DFT results

Ba3BiN6 (space group Pm-3) by r2SCAN => magnetic moment 0.00 Bohr magnetons per atom
tetragonal CsN3 (space group I4/mcm) by r²SCAN+rVV10 => magnetic moment 0.00 Bohr magnetons per atom
CrRh₄CuGa₂ (space group #123), 10 GPa by r²SCAN+rVV10 => magnetic moment 0.00 Bohr magnetons per atom
Na₄Bi₃MnS₈ (space group #166) by r2SCAN => magnetic moment 0.25 Bohr magnetons per atom